* LiAgS (Cmme): r2SCAN shifted to the HSE06 gap long-wavelength refractive index 2.29, high-frequency dielectric constant 5.26, index of refraction at 589 nm 2.42, optical birefringence (λ → ∞) 0.119, double refraction for 589 nm light 0.134, V-number 13
* tetragonal PrAg₂Si₂ (I4/mmm, tetragonal): r2SCAN Drude plasma energy ħΩ_p 4.45 eV, root-mean-square Fermi velocity 7.90 ×10⁵ m/s, ρ_0λ product 20.6 ×10⁻¹⁶ Ω m², minimum plasma frequency 4.17 eV, largest intraband plasma frequency 4.58 eV, ρλ product along the best axis 19.8 ×10⁻¹⁶ Ω m²
* rhombohedral Sr₂Pt₆BSb (R3̄m, rhombohedral): r2SCAN per-atom electron population of the occupied Sb(5p) states 3.6, Sb 5p-band center vs. E_F (occupied states) -4.58 eV
* tetragonal PbCoS₂ (P4/nmm, tetragonal): PET-OMat-S (machine-learned potential) c44 4.85 GPa, ν (Hill average) 0.382
* orthorhombic ScTiCo₂Sb₂ (Pmn2₁, orthorhombic): r2SCAN+SOC orbital moment of Ti for a-axis magnetisation -0.001 Bohr magnetons, m_orb(Ti) for M ∥ b -0.003 Bohr magnetons
* CuGa2Se3I (Cm): HSE06 calculated minimum direct band gap 1.62 eV, calculated SOC-corrected band gap 1.57 eV, calculated smallest direct gap including spin–orbit coupling (SOC) 1.57 eV
* alpha-MnS: BLYP spin magnetic moment of Mn 4.14 Bohr magnetons [expt.: ordered moment = 5 μB (α, for Mn, low temperature, neutron diffraction)]
* CuTi2O5 (C2/c): HSE06 high-frequency dielectric constant 5.34, refractive index n 2.31, Δn 0.093, electronic zero-frequency reflectivity R(0) 0.157, α_el 11.9 Å³ per formula unit